compound & symmetry & method & cell volume V [Å³] & number of formula units Z \\
\hline
GePoO4 & I41/a & r2SCAN & 283.4 & 4 \\